When CuGaGeSiAs2P2 (space group P1) is calculated with r²SCAN with the gap of HSE06, with independent particles, the highest principal refractive index at 1550 nm is 3.62.